Hf6NiBi2 (P-62m); r2SCAN; ε2^inter(0.5 eV) 22; ε2^inter(0.75 eV) 34; ε2^inter(1 eV) 29; ε2^inter(1.25 eV) 29; ε2^inter(1.5 eV) 27; ε2^inter(2 eV) 18
Sc3CoAl5 (Amm2); r2SCAN; ε2^inter(3 eV) 14; ε2^inter(5 eV) 10
LaScPd (P4/nmm); r2SCAN; ε2^inter(3 eV) 11; ε2^inter(5 eV) 7.0
Sr2Pt3Ge5 (Ibam); r2SCAN; ε2^inter(0.5 eV) 63; ε2^inter(0.75 eV) 46; ε2^inter(1 eV) 38; ε2^inter(1.25 eV) 30; ε2^inter(1.5 eV) 22; ε2^inter(2 eV) 16